Simulation summary

formula & functional & remark & mean Born charge (In) [e] & mean Born charge (O) [e] & mean Born charge (W) [e] \\
\hline
amorphous 69.5In2O3·30.5WO3 & r²SCAN+rVV10 & a learned potential made the glass & 3.41 & -2.19 & 5.99 \\